Calculated properties

Compound  Symmetry  Theory  Result
Mg2Zn2SeTe3  P-4m2  vdW-DF  volume of the conventional unit cell (8 atoms) 257.9 Å³; volume per atom 32.24 Å³
ScHfIrCu  F4̄3m  MACE-MPA-0 (machine-learned potential)  volume of the conventional unit cell 274.9 Å³; number of formula units Z 4; volume per atom 17.18 Å³
ZrZn3  P63/mmc  DFT (LDA)  volume of the conventional unit cell (Z = 2) 121.1 Å³
magnesium telluride  P3̄m1  r2SCAN+D3(BJ)  volume of the conventional unit cell (4 atoms) 131.0 Å³